compound, symmetry, system, theory, remark, result, experimental value
NaLi2BO3, "P21/c, monoclinic", -, r2SCAN, -, elastic modulus c11 141 GPa; elastic modulus c12 52.1 GPa; elastic modulus c13 36.3 GPa; elastic modulus c22 109 GPa; elastic modulus c23 51.7 GPa; elastic modulus c33 103 GPa, -
(100) FePd6Zn5 surface, "C2/m, monoclinic", 19.6 Å slab, PBEsol+DMFT, -, largest screened d-shell local moment in the paramagnetic phase 2.768 μB; maximum instantaneous local moment of a d shell 2.864 μB, -
In6IBr5, "C2/m, monoclinic", -, r2SCAN+rVV10, -, mean Bader charge on indium atoms 0.69 e; mean Bader charge on iodine atoms -0.61 e; mean Bader charge on bromine atoms -0.71 e, -
Sc6TeO12, R-3, interstitial H, HSE06, -, (+/-) CTL above the VBM 3.82 eV; (+/-) CTL below the CBM 1.59 eV, -
Ca2ScRhO6, "P21/c, monoclinic", -, r2SCAN, -, cell volume per atom 12 A^3/atom, -
AgZn5Ga2, "I4/mmm, tetragonal", -, r2SCAN, -, width of the photon-energy range with hyperbolic dispersion 0.00 eV; average imaginary part of the interband relative permittivity (800–2500 nm) 46, -
rock-salt BaO, Fm-3m, -, AFQMC, -, bulk modulus B_0 78 GPa, "bulk modulus 70.7 GPa (298 K, adiabatic)"
BaBiSe3, "P212121, orthorhombic", -, r2SCAN+rVV10, -, electron density-of-states effective mass 1.2 m₀; N_C (300 K) 3.5e+19 per cm³; energy separation between the two lowest conduction bands 0.00 eV; m_h* 0.96 m₀; DOS effective mass m*_DOS (holes) 1.9 m₀; valence band effective density of states N_v at 300 K 6.6e+19 per cm³, -
Mn3OF8, "Cc, monoclinic", -, HSE06, -, maximum magnitude of the atomic-sphere moment μ(Mn) 3.29 μB, -
MoCrP4, Cm, -, PBEsol, -, cell volume per atom 13 A^3/atom, -
CdGa2I2Br2, C2/m, -, r2SCAN+rVV10, -, minimum Cd–Br interatomic distance 2.81 Å; minimum Ga–Br interatomic distance 2.88 Å; minimum Cd–I interatomic distance 2.97 Å, -
ZrSiO4, "P63mc, hexagonal", -, PBEsol, -, calculated direct band gap 5.032 eV, -
LiAuF5, "P-1, triclinic", -, r2SCAN, -, cell volume per atom 14 A^3/atom, -
HoRh6Ge4, P-6m2, -, r2SCAN, -, density of states at the Fermi level 0.35 per eV per atom, -
ScFeNiGe2, "I-4m2, tetragonal", -, r2SCAN, -, density of states at the Fermi level 0.48 per eV per atom, -
BaLa4S5, C2/m, -, r2SCAN+rVV10, -, electron occupation of the 5p subshell per barium atom 5.9; band center ε_5p − E_F of occupied Ba states -13.92 eV; electron occupation of the 5d subshell per lanthanum atom 2.1; electron occupation of the 4f subshell per lanthanum atom 0.2; band center ε_4f − E_F of occupied La states -2.61 eV; electron occupation of the 3p subshell per sulfur atom 4.7, -
MnZn6, "Fm-3m, cubic", -, r2SCAN, -, main component V_zz of the EFG tensor at Mn 0.31 ×10²¹ V/m²; manganese electric field gradient (EFG) asymmetry parameter 0.00; unsigned quadrupole coupling constant (QCC) of Mn 2.43 MHz; highest Mn NQR frequency 0.730 MHz; main component V_zz of the EFG tensor at Zn -7.21 ×10²¹ V/m²; zinc electric field gradient (EFG) asymmetry parameter 0.31, -
Rb2CdO2, "Pbcn, orthorhombic", -, r2SCAN, -, cell volume per atom 21 A^3/atom, -
SrGeOS, "Pbcm, orthorhombic", T/K = 600, r2SCAN, -, intragranular κ_lat along the a axis (grain size 100 nm) 0.78 W m⁻¹ K⁻¹; κ_L along b in a single 100 nm grain 1.4 W m⁻¹ K⁻¹; lattice thermal conductivity along the c axis within a single 100 nm grain 3.8 W m⁻¹ K⁻¹, -
Ir4SiGe, "Pmc21, orthorhombic", "(1,1) superlattice", LDA, doubtful: it includes the strain energy of another functional's geometry, E_form -0.3 eV per atom, -
La5PdGa4, "P4/mmm, tetragonal", -, r2SCAN, -, "ε″ (interband, 3 eV) 9.6; ε″ (interband, 5 eV) 7.6", -
La3IrBe3B2, "P-62m, hexagonal", -, r2SCAN, -, calculated band-gap energy 0.0 eV, -
wurtzite-stannite Cu2ZnSnS4, -, "(010) biaxial strain, ε = -1.2%", SevenNet-l3i5 (machine-learned potential), -, strain energy E_s 1.958 meV atom⁻¹; average in-plane stress (tensile positive) -1.288 GPa, -
Cu3POSe3, "Cm, monoclinic", hole-type charge carriers, HSE06 with spin–orbit coupling, -, "(PF/τ)_max (600 K, abs(S) ≥ 100 μV/K) 11 ×10¹⁰ W/(m K² s)", -